{"formula": "tetragonal SnRu2Y5", "sg": "I4/mcm", "xc": "r²SCAN", "total spin magnetic moment with spin-orbit coupling [μB per formula unit]": 0.65}